{"compound": "Li2GaAlSi2O8·2H2O", "space_group": "P21", "method": "r²SCAN", "main component Vzz of the EFG tensor at Ga [×10²¹ V/m²]": -2.40, "asymmetry parameter of the electric field gradient at Ga": 0.35, "magnitude of CQ(Ga) [MHz]": 9.92, "maximum gallium nuclear quadrupole resonance (NQR) frequency [MHz]": 5.06, "main component Vzz of the EFG tensor at Al [×10²¹ V/m²]": -0.72, "asymmetry parameter of the electric field gradient at Al": 0.38}
{"compound": "MgHfTeO6", "space_group": "P-31c", "method": "r²SCAN", "main component Vzz of the EFG tensor at Mg [×10²¹ V/m²]": 0.29, "asymmetry parameter of the electric field gradient at Mg": 0.00, "magnitude of CQ(Mg) [MHz]": 1.40, "maximum magnesium nuclear quadrupole resonance (NQR) frequency [MHz]": 0.420, "main component Vzz of the EFG tensor at Hf [×10²¹ V/m²]": 24.6, "asymmetry parameter of the electric field gradient at Hf": 0.00}
{"compound": "scheelite-type CrYO4", "method": "r2SCAN+U", "main component Vzz of the EFG tensor at Y [×10²¹ V/m²]": -1.53, "asymmetry parameter of the electric field gradient at Y": 0.00, "main component Vzz of the EFG tensor at Cr [×10²¹ V/m²]": -4.38, "asymmetry parameter of the electric field gradient at Cr": 0.00, "magnitude of CQ(Cr) [MHz]": 15.9, "maximum chromium nuclear quadrupole resonance (NQR) frequency [MHz]": 7.95}
{"compound": "La7Pt2Ag", "space_group": "P4/mbm", "method": "r²SCAN", "main component Vzz of the EFG tensor at Ag [×10²¹ V/m²]": 3.03}
{"compound": "rhombohedral Pd2V2C", "space_group": "R-3m, no. 166", "method": "r²SCAN", "main component Vzz of the EFG tensor at V [×10²¹ V/m²]": 0.62, "asymmetry parameter of the electric field gradient at V": 0.00, "magnitude of CQ(V) [MHz]": 0.776, "maximum vanadium nuclear quadrupole resonance (NQR) frequency [MHz]": 0.166, "main component Vzz of the EFG tensor at Pd [×10²¹ V/m²]": 9.49, "asymmetry parameter of the electric field gradient at Pd": 0.00}
{"compound": "orthorhombic Rh5CoNb2", "space_group": "Amm2, no. 38", "method": "r²SCAN", "main component Vzz of the EFG tensor at Co [×10²¹ V/m²]": -2.50, "asymmetry parameter of the electric field gradient at Co": 0.39, "magnitude of CQ(Co) [MHz]": 25.4, "maximum cobalt nuclear quadrupole resonance (NQR) frequency [MHz]": 5.35}
{"compound": "monoclinic GaBeLiCl4", "space_group": "P2_1/m, no. 11", "method": "r2SCAN+rVV10", "main component Vzz of the EFG tensor at Li [×10²¹ V/m²]": -0.067, "asymmetry parameter of the electric field gradient at Li": 0.64, "magnitude of CQ(Li) [MHz]": 0.065, "maximum lithium nuclear quadrupole resonance (NQR) frequency [MHz]": 0.034, "main component Vzz of the EFG tensor at Be [×10²¹ V/m²]": -0.059, "asymmetry parameter of the electric field gradient at Be": 0.47}
{"compound": "orthorhombic InAgCa", "space_group": "Imm2, no. 44", "method": "r²SCAN", "main component Vzz of the EFG tensor at Ag [×10²¹ V/m²]": 8.60, "asymmetry parameter of the electric field gradient at Ag": 0.31, "main component Vzz of the EFG tensor at In [×10²¹ V/m²]": 3.45, "asymmetry parameter of the electric field gradient at In": 0.69, "magnitude of CQ(In) [MHz]": 64.3, "maximum indium nuclear quadrupole resonance (NQR) frequency [MHz]": 10.3}
{"compound": "tetragonal PdZrMgSc", "space_group": "P4mm, no. 99", "method": "r²SCAN", "main component Vzz of the EFG tensor at Pd [×10²¹ V/m²]": -3.00, "asymmetry parameter of the electric field gradient at Pd": 0.00, "magnitude of CQ(Pd) [MHz]": 48.0, "maximum palladium nuclear quadrupole resonance (NQR) frequency [MHz]": 14.4}
{"compound": "tetragonal Pt3RuSr2Ge4", "space_group": "P-4m2, no. 115", "method": "r²SCAN", "main component Vzz of the EFG tensor at Sr [×10²¹ V/m²]": 1.14, "asymmetry parameter of the electric field gradient at Sr": 0.24, "magnitude of CQ(Sr) [MHz]": 8.39, "maximum strontium nuclear quadrupole resonance (NQR) frequency [MHz]": 1.39, "asymmetry parameter of the electric field gradient at Ru": 0.00}
{"compound": "rhombohedral Sc2C", "space_group": "R-3m, no. 166", "method": "r²SCAN", "main component Vzz of the EFG tensor at Sc [×10²¹ V/m²]": -0.06, "asymmetry parameter of the electric field gradient at Sc": 0.00, "magnitude of CQ(Sc) [MHz]": 0.324, "maximum scandium nuclear quadrupole resonance (NQR) frequency [MHz]": 0.069, "main component Vzz of the EFG tensor at C [×10²¹ V/m²]": 0.78, "asymmetry parameter of the electric field gradient at C": 0.00}
{"compound": "hexagonal ZnY4N3", "space_group": "P6_3/mmc, no. 194", "method": "r²SCAN", "main component Vzz of the EFG tensor at Zn [×10²¹ V/m²]": -7.81, "asymmetry parameter of the electric field gradient at Zn": 0.00, "magnitude of CQ(Zn) [MHz]": 23.0, "maximum zinc nuclear quadrupole resonance (NQR) frequency [MHz]": 6.91}